Computed values

RuCoSi (F-43m, No. 216) was studied in r2SCAN (remark: another spin order may be lower), where its total magnetization equals 2.30 μB per formula unit.